Calculated properties

When amorphous ZrO2–HfO2–Ta2O5 (52 mol% ZrO2, 35 mol% HfO2, 13 mol% Ta2O5) is calculated with r2SCAN+rVV10 (remark: a learned potential made the glass), the optical dielectric constant is 4.57 and the static dielectric constant κ is 21.6.